Simulation summary

formula; space group; case; functional; remark; result
BaSb2F12 (barium hexafluoroantimonate); P-1; (001) facet, top layer F, then F and F; r²SCAN+rVV10; -; surface energy 0.14 J/m2
Zr3As; I-4; -; BEEF-vdW; -; density of states within about 0.4 eV of the Fermi level 0.869 states/eV per atom
Cs2Rb2ZnAs2; R-3m; T/K = 300; r²SCAN+rVV10; -; "lattice thermal conductivity 0.71 W/(m K); isotopically pure lattice thermal conductivity 0.71 W/(m K); lattice thermal conductivity in 100 nm grains 0.57 W/(m K); lattice thermal diffusivity 0.74 mm²/s; isochoric heat capacity 0.96 MJ/(m³ K); heat capacity weighted anharmonic linewidth percent of frequency 4.4"
SrInGa3; Cmcm; -; r2SCAN; -; "plasma frequency 4.32 eV; rms Fermi velocity 7.47 ×10⁵ m/s; resistivity times mean free path 21.1 ×10⁻¹⁶ Ω m²; lowest plasma frequency 2.33 eV; highest plasma frequency 5.05 eV; resistivity times mean free path along best axis 15.7 ×10⁻¹⁶ Ω m²"
Sr2Rh3Ge2; Pmma; -; r2SCAN; -; "unscreened plasma energy of free electrons 2.49 eV; least unscreened plasma energy over polarisations 2.22 eV; lowest plasmon 12.35 eV; plasmonic quality −ε1/ε2 at 633 nm 0.07; sunlight absorbed by an opaque piece 46 %; daylight through a 10 nm film 29 %"
Ta4Ir5Sb5; I-4; -; r2SCAN; signs depend on the cell's orientation; "piezoelectric strain coefficient (d14) 3.6 pC/N; piezoelectric strain coefficient (d15) -2.3 pC/N; piezoelectric strain coefficient (d31) -1.3 pC/N; piezoelectric strain coefficient (d36) 4.0 pC/N"
K3InBr6; P21/c; -; r²SCAN+rVV10; -; band centre from the valence band top (filled shells, Br 4p) -0.87 eV
BaSr7MnTi7O24; R3m; T/K = 300; r²SCAN+U; -; "cubic forces at classical thermal displacements percent of harmonic 13; four phonon percent of heat carrying phonons scattering 18"
LaNiRhSbP; P4/nmm; -; r2SCAN; -; "electrons per atom (filled shells, P 3p) 3.6; band centre from the Fermi level (filled shells, P 3p) -4.39 eV"
BiGaTiS5; P-1; -; r²SCAN+rVV10; -; formation energy -0.84 eV/atom
La2Mg3Ni2Ga; Cm; -; r2SCAN; -; "width of hyperbolic range 0.00 eV; mean interband ε2 from 800 to 2500 nm 36"
CsInTlBi; R3m; -; LDA; doubtful: it relaxed to a cell whose proportions differ from the given one's by over 8%; formation energy -0.21 eV/atom
SrAl2S4 (strontium thioaluminate); Cccm; (023) facet, top layer AlS, then S, from the bulk band edges; r2SCAN; -; surface ionization energy 6.55 eV
Pt2NiZn (100) surface; I4/mmm; 7.8 Å thick; r2SCAN; -; net magnetic moment 0.33 μB/atom
MgCrAu6; P4/mmm; -; r2SCAN; -; "permittivity at 633 nm (ε1) -12; permittivity at 633 nm (ε2) 11"
Pb2Sb2O7; Ima2; at 600 K; r2SCAN; -; "frequency below which heat is carried (50%) 90 cm-1; frequency below which heat is carried (90%) 547 cm-1"
Ca3GaAs3; Pnma; -; r2SCAN; -; "rms displacement along one axis at 298 K (Ca) 0.104 Å; rms displacement along one axis at 298 K (Ga) 0.094 Å; rms displacement along one axis at 298 K (As) 0.093 Å"
PtAsSe4; C2/m; -; r²SCAN+rVV10; -; "absorption of a small sphere in water (400 to 700 nm) 8.4 μm²/μm³; absorption of a small sphere in water (700 to 1350 nm) 3.7 μm²/μm³"
Lu3Ni6Si2; Im-3m; -; r2SCAN; -; "mean on site force constant (Lu) 131 N/m; mean on site force constant (Ni) 135 N/m; mean on site force constant (Si) 156 N/m"
AlNb(PO4)2(SO4); Cc; -; r2SCAN; -; "energy above hull 20 meV/atom; cohesive energy 5.59 eV/atom; density 2.99 g/cm³"
C9H16O; P31; -; r²SCAN+rVV10; -; bulk modulus 11 GPa
TiNb11; Cmmm; -; r2SCAN; -; "permittivity at 633 nm (ε1) -3.3; permittivity at 633 nm (ε2) 16"
YMn2Si2; I4/mmm; at the lattice parameters of ScMn2Si2; PBEsol+DMFT; -; "largest lasting moment of a d shell in the paramagnet 1.606 μB; largest instantaneous moment of a d shell 2.404 μB"
Ag2HgSnSTe3; Cm; -; PBEsol; -; formation energy -0.13 eV/atom
YTi2Ge2; I4/mmm; -; r2SCAN; -; "absorption of a small sphere in water (400 to 700 nm) 15 μm²/μm³; absorption of a small sphere in water (700 to 1350 nm) 5.3 μm²/μm³"
MgHgP2O7; P-1; -; r2SCAN; -; formation energy -2.24 eV/atom
LaMg3Pt; P21/m; -; r2SCAN; -; "electrons per atom (filled shells, La 5d) 2.6; band centre from the Fermi level (filled shells, La 5d) -2.22 eV; electrons per atom (filled shells, La 4f) 0.2; band centre from the Fermi level (filled shells, La 4f) -1.92 eV; electrons per atom (filled shells, Pt 5d) 9.2; band centre from the Fermi level (filled shells, Pt 5d) -3.49 eV"
MnInCr2O6; P1; -; r²SCAN+U; -; "gap slope with pressure 1.2 meV/GPa; computed gap slope with log volume -0.24 eV; computed least direct gap slope with log volume -0.18 eV; log moment slope with log volume 0.26; hydrostatic bulk modulus 200 GPa"
LaMoN3; R3c; -; HSE06 + spin-orbit coupling; -; "undoped Seebeck coefficient (a, 900 K) -198 μV/K; undoped Seebeck coefficient (c, 900 K) -239 μV/K"
BaSr2Hf2O7; I4/mmm; -; r2SCAN; -; "strongest infrared line 565 cm-1; strongest infrared line's intensity 3017 km/mol; total infrared intensity 12241 km/mol; highest polar longitudinal frequency 704 cm-1"
Ca1.5Bi0.5Ru2O7; Fd-3m; random alloy; r2SCAN; -; "mean nearest neighbour distances (Ca–O) 2.21 Å; mean nearest neighbour distances (Bi–O) 2.21 Å"
Cu2MgSiSe4; Pmn21; neutral vacant Se site, 2a position, fractional coordinates 0, 0.7, 0.34, selenium-rich environment; r2SCAN; -; formation energy 2.91 eV